Computed values

AlNa3K6Sb4 [#194] by r²SCAN+rVV10 → average Bader volume of K 24.2 Å³, average Bader volume of Na 11.9 Å³, average Bader volume of Al 15.2 Å³, average Bader volume of Sb 66.7 Å³